Computed values

formula  symmetry  functional  result
orthorhombic TiV2NbO8  Cmmm  PET-OMat-S (machine-learned potential)  unit cell volume (24 atoms) 265.7 Å³
tetragonal La2Ni2In  P4/mbm  DFT (r2SCAN)  unit cell volume 225.5 Å³; number of formula units Z 2
trigonal ordered Si0.5Ge0.5  P3m1  SCAN  unit cell volume 170.5 Å³; number of atoms in the cell 8
monoclinic Ba6AgS5  C2/m  r²SCAN+rVV10  unit cell volume 798.7 Å³; number of atoms in the cell 24